We ran r2SCAN with spin–orbit coupling on ZrHg3Se2Cl6 (P-3m1, #164) and found that its valence-band spin splitting Δv is 0.00 meV, its valence-band spin-splitting coefficient α is 0.00 eV Å, its conduction-band spin splitting Δc is 0.00 meV and its spin-splitting parameter α of the conduction band is 0.00 eV Å.

We ran r2SCAN with spin–orbit coupling on LiRb5O2Te (P4/mmm, #123) and found that its valence-band spin splitting Δv is 0.00 meV, its valence-band spin-splitting coefficient α is 0.00 eV Å, its conduction-band spin splitting Δc is 0.00 meV and its spin-splitting parameter α of the conduction band is 0.00 eV Å.

When RbSbS3 (P21, #4) is calculated with r2SCAN with spin–orbit coupling, the valence-band spin splitting Δv is 55 meV, the conduction-band spin splitting Δc is 39 meV and the spin-splitting parameter α of the conduction band is 0.37 eV Å.

When AcLaS4 (Cm, #8) is calculated with r2SCAN with spin–orbit coupling, the valence-band spin splitting Δv is 1 meV, the conduction-band spin splitting Δc is 0.00 meV and the spin-splitting parameter α of the conduction band is 0.06 eV Å.

When HgLa2O2S2 (P42/nmc, #137) is calculated with r2SCAN with spin–orbit coupling, the valence-band spin splitting Δv is 0.00 meV, the valence-band spin-splitting coefficient α is 0.00 eV Å, the conduction-band spin splitting Δc is 0.00 meV and the spin-splitting parameter α of the conduction band is 0.00 eV Å.

When C5H6N4O (P21, #4) is calculated with r2SCAN with spin–orbit coupling, the valence-band spin splitting Δv is 0.00 meV and the conduction-band spin splitting Δc is 0.00 meV.

We ran r2SCAN with spin–orbit coupling on TiLi2OS2 (P21/c, #14) and found that its valence-band spin splitting Δv is 0.00 meV, its valence-band spin-splitting coefficient α is 0.00 eV Å, its conduction-band spin splitting Δc is 0.00 meV and its spin-splitting parameter α of the conduction band is 0.00 eV Å.

We ran r2SCAN with spin–orbit coupling on MgCa3Br6Cl2 (C2/m, #12) and found that its valence-band spin splitting Δv is 0.00 meV, its valence-band spin-splitting coefficient α is 0.00 eV Å, its conduction-band spin splitting Δc is 0.00 meV and its spin-splitting parameter α of the conduction band is 0.00 eV Å.

When MgSr2P2 (Ibam, #72) is calculated with r2SCAN with spin–orbit coupling, the valence-band spin splitting Δv is 0.00 meV, the valence-band spin-splitting coefficient α is 0.00 eV Å, the conduction-band spin splitting Δc is 0.00 meV and the spin-splitting parameter α of the conduction band is 0.00 eV Å.

We ran r2SCAN with spin–orbit coupling on C18H13BrSe (P-1) and found that its valence-band spin splitting Δv is 0.00 meV, its valence-band spin-splitting coefficient α is 0.00 eV Å, its conduction-band spin splitting Δc is 0.00 meV and its spin-splitting parameter α of the conduction band is 0.00 eV Å.

When C6H18Cl2N6Pt (P21/c, #14) is calculated with r2SCAN with spin–orbit coupling, the valence-band spin splitting Δv is 0.00 meV, the valence-band spin-splitting coefficient α is 0.00 eV Å, the conduction-band spin splitting Δc is 0.00 meV and the spin-splitting parameter α of the conduction band is 0.00 eV Å.

We ran r2SCAN with spin–orbit coupling on B5H9 (I4mm) and found that its valence-band spin splitting Δv is 0.00 meV and its conduction-band spin splitting Δc is 0.00 meV.

When Sn2Cs2Ge2O7 (P-3m1, #164) is calculated with r2SCAN with spin–orbit coupling, the valence-band spin splitting Δv is 0.00 meV, the valence-band spin-splitting coefficient α is 0.00 eV Å, the conduction-band spin splitting Δc is 0.00 meV and the spin-splitting parameter α of the conduction band is 0.00 eV Å.

We ran r2SCAN with spin–orbit coupling on NbBiO4 (C2/c, #15) and found that its valence-band spin splitting Δv is 0.00 meV, its valence-band spin-splitting coefficient α is 0.00 eV Å, its conduction-band spin splitting Δc is 0.00 meV and its spin-splitting parameter α of the conduction band is 0.00 eV Å.

When LaH2At (Pmmn, #59) is calculated with r2SCAN with spin–orbit coupling, the valence-band spin splitting Δv is 0.00 meV, the valence-band spin-splitting coefficient α is 0.00 eV Å, the conduction-band spin splitting Δc is 0.00 meV and the spin-splitting parameter α of the conduction band is 0.00 eV Å.

We ran r2SCAN with spin–orbit coupling on WLu2O6 (C2/c, #15) and found that its valence-band spin splitting Δv is 0.00 meV, its valence-band spin-splitting coefficient α is 0.00 eV Å, its conduction-band spin splitting Δc is 0.00 meV and its spin-splitting parameter α of the conduction band is 0.00 eV Å.

When MgTl2Te2 (Ibam, #72) is calculated with r2SCAN with spin–orbit coupling, the valence-band spin splitting Δv is 0.00 meV, the valence-band spin-splitting coefficient α is 0.00 eV Å, the conduction-band spin splitting Δc is 0.00 meV and the spin-splitting parameter α of the conduction band is 0.00 eV Å.

When AuPdTlCl6 (Cm, #8) is calculated with r2SCAN with spin–orbit coupling, the valence-band spin splitting Δv is 16 meV, the valence-band spin-splitting coefficient α is 0.11 eV Å and the conduction-band spin splitting Δc is 24 meV.

When BaK2SbH (P4/mmm, #123) is calculated with r2SCAN with spin–orbit coupling, the valence-band spin splitting Δv is 0.00 meV, the valence-band spin-splitting coefficient α is 0.00 eV Å, the conduction-band spin splitting Δc is 0.00 meV and the spin-splitting parameter α of the conduction band is 0.00 eV Å.

We ran r2SCAN with spin–orbit coupling on TaBiRa2O6 (R-3, #148) and found that its valence-band spin splitting Δv is 0.00 meV, its valence-band spin-splitting coefficient α is 0.00 eV Å, its conduction-band spin splitting Δc is 0.00 meV and its spin-splitting parameter α of the conduction band is 0.00 eV Å.

We ran r2SCAN with spin–orbit coupling on garnet-type Ga3Na3Te2O12 and found that its valence-band spin splitting Δv is 0.00 meV, its valence-band spin-splitting coefficient α is 0.00 eV Å, its conduction-band spin splitting Δc is 0.00 meV and its spin-splitting parameter α of the conduction band is 0.00 eV Å.

When PbSO4 (Pnma, #62) is calculated with r2SCAN with spin–orbit coupling, the valence-band spin splitting Δv is 0.00 meV, the valence-band spin-splitting coefficient α is 0.00 eV Å, the conduction-band spin splitting Δc is 0.00 meV and the spin-splitting parameter α of the conduction band is 0.00 eV Å.

When ZrS2IBr (P-1) is calculated with r2SCAN with spin–orbit coupling, the valence-band spin splitting Δv is 0.00 meV, the valence-band spin-splitting coefficient α is 0.00 eV Å, the conduction-band spin splitting Δc is 0.00 meV and the spin-splitting parameter α of the conduction band is 0.00 eV Å.

We ran r2SCAN with spin–orbit coupling on PdAgSbO4 (Imma, #74) and found that its valence-band spin splitting Δv is 0.00 meV, its valence-band spin-splitting coefficient α is 0.00 eV Å, its conduction-band spin splitting Δc is 0.00 meV and its spin-splitting parameter α of the conduction band is 0.00 eV Å.